According to r2SCAN, MgSnO3 (R3c) (at 600 K) has a Λ_median of heat-carrying phonons of 35 nm, a median group speed of heat-conducting phonon modes of 3.9 km s⁻¹ and a median lifetime of the phonons responsible for heat conduction of 8.7 ps.